Calculated properties

r²SCAN+rVV10 run on BaCu₂In in R3̄m, rhombohedral finished: unit cell volume (hexagonal axes) = 296.1 Å³, number of formula units Z = 3, volume per atom = 24.68 Å³
HSE06 run on Hf₃ZrC₄ in P4/mmm, tetragonal finished: cell volume V = 100.8 Å³, number of formula units Z = 1
PBE run on AuCuBr₂ in P3m1, trigonal finished: cell volume V = 107.2 Å³, number of atoms in the cell = 4
r2SCAN run on Ta₄MoAs₄ in I4/m, tetragonal finished: unit cell volume (Z = 2) = 328.3 Å³, volume per atom = 18.24 Å³